We ran r2SCAN+rVV10 on C24H20O4PRe (I-4) and found that its shear modulus G is 4.1 GPa, its Young's modulus is 11.2 GPa, its Poisson's coefficient ν is 0.37, its crystal density is 1.91 g/cm3, its inverse volume compressibility is 13.4 GPa and its A_U is 7.9. We ran HSE06 on NaIn5S8 (F-43m, #216) and found that its calculated band gap is 1.36 eV. In the lab, NaIn5S8 (phase not stated) shows a band gap of 2.4 eV. We ran r2SCAN+rVV10 on PtRu2(NH3)10Cl10 (C2/m, #12) and found that its 5d orbital population per Pt atom (occupied states) is 8.0, its VBM-referenced center of mass of the occupied Pt 5d partial DOS is -4.99 eV, its 4d orbital population per Ru atom (occupied states) is 6.5, its VBM-referenced center of mass of the occupied Ru 4d partial DOS is -1.97 eV, its 2p orbital population per N atom (occupied states) is 4.3 and its VBM-referenced center of mass of the occupied N 2p partial DOS is -6.84 eV. When Sc3NS2 (P-3m1, #164) is calculated with r2SCAN, the plasma energy ħω_p is 4.52 eV, the √⟨v_F²⟩ is 5.56 ×10⁵ m/s, the interconnect figure of merit ρλ is 14.4 ×10⁻¹⁶ Ω m², the lowest free-carrier plasma energy is 4.39 eV, the largest intraband plasma frequency is 4.78 eV and the resistivity scaling figure of merit ρλ for the best axis is 12.8 ×10⁻¹⁶ Ω m². We ran HSE06 on Ru2AlP (P21) (temperature: 300) and found that its lattice thermal conductivity along the c axis at 300 K (BTE, HSE06) is 13.62 W/mK and its increase in lattice thermal conductivity on isotopic purification at 300 K (HSE06) is 3.5 %. We ran r2SCAN on Zr2TaSiC4 (P3m1, #156) ((11-20)-plane biaxial strain: +1.5%) and found that its length of lattice vector a is 3.434 angstrom, its c-axis length is 11.56 angstrom, its crystal density is 6.265 g/cm3, its avg. NN distance r_NN is 2.051 angstrom, its minimum first-shell coordination distance d_min of C is 1.987 angstrom and its maximum first-shell bond length around carbon is 2.217 angstrom. We ran TM on Mg2ScVO6 (R3, #146) and found that its conduction-band effective mass is 3.43 mₑ. When a pair made of the oxygen vacancy and nitrogen replacing oxygen (V_{O}–N_{O}) in θ-alumina is calculated with r2SCAN, the ε(+/−) − E_v is 3.09 eV.